Computed values

[DFT-LDA] tetragonal TaSi2 (space group I4/mmm, no. 139) (remark: doubtful: it includes the strain energy of another functional's geometry): energy difference ΔE with respect to the Fddd phase = 42.15 meV per atom